compound  space group  functional  result
ordered K0.5Na0.5SbO2  C2  MACE-MPA-0 (machine-learned potential)  cell volume 304.6 Å³; number of atoms in the cell 16
Nb3Au  Pm-3n  DFT-r2SCAN  cell volume V (Z = 2) 142.1 Å³; volume per atom 17.76 Å³
Ti2MoSiGe5  C2  DFT-r2SCAN  unit cell volume 273.2 Å³; number of formula units Z 2
Rb3CrH6  Fm-3m  DFT-HSE06  unit-cell volume 696.5 Å³; number of formula units Z 4
Mg2SbN3  C2/m  DFT-r2SCAN  cell volume 256.8 Å³; number of formula units Z 4
In2GaAlSb4  R3m  DFT-r2SCAN  cell volume V (hexagonal axes) 771.0 Å³; number of atoms in the cell 24
Pt2GeSi  Pmc21  DFT-PBEsol  unit cell volume 124.5 Å³; number of formula units Z 2
Ba4AuGa  P4/mmm  DFT-PBEsol  unit-cell volume (6 atoms) 240.7 Å³
ordered In0.75Al0.25N  Pm  r2SCAN+SOC  unit cell volume (8 atoms) 113.2 Å³; volume per atom 14.15 Å³
ZnTe  P63mc  PET-MAD-S 1.6+D3(BJ) (machine-learned potential)  unit cell volume 447.5 Å³; number of formula units Z 8; volume per atom 27.97 Å³
Au  Fm-3m  DFT-PBEsol  cell volume V 69.13 Å³; number of atoms in the cell 4; volume per atom 17.28 Å³
ThCr2Si2-type BaPd2As2  -  DFT (LDA)  cell volume (10 atoms) 200.0 Å³
Ga2NAs  P3m1  PET-OMAD-S (machine-learned potential)  cell volume V 66.65 Å³; number of formula units Z 1
Nd14Bi6O15  P-4m2  r2SCAN+rVV10  conventional cell volume (35 atoms) 751.8 Å³; volume per atom 21.48 Å³
Sr2UMgO6  Fm-3m  PET-OMat-S (machine-learned potential)  cell volume 570.9 Å³; number of atoms in the cell 40
Co4Cu  I4/m  DFT-r2SCAN  unit cell volume 109.1 Å³; number of formula units Z 2; volume per atom 10.91 Å³
FeTi2S4  C2/m  SevenNet-0 (machine-learned potential)  cell volume V (Z = 2) 220.0 Å³
ZnAl2Se4  P-42m  DFT-r2SCAN  cell volume (7 atoms) 167.5 Å³; volume per atom 23.92 Å³
HfFe2Pd5  P4/mmm  DFT-r2SCAN  unit cell volume (Z = 1) 118.6 Å³; volume per atom 14.82 Å³
CdSnSeTe  I-4m2  DFT-PBEsol  cell volume 426.4 Å³; number of atoms in the cell 16
Na2SiO3  Cmc21  r2SCAN+D4  unit-cell volume (24 atoms) 303.1 Å³
ordered Hg0.25Mg0.75Te  Amm2  SevenNet-0+D3(BJ) (machine-learned potential)  unit cell volume 536.9 Å³; number of atoms in the cell 16
HgVSbO4  P4322  PBE+U  volume of the unit cell 470.1 Å³; number of formula units Z 4
GaPbIO6  P312  MACE-MPA-0 (machine-learned potential)  conventional cell volume (Z = 1) 131.3 Å³; volume per atom 14.59 Å³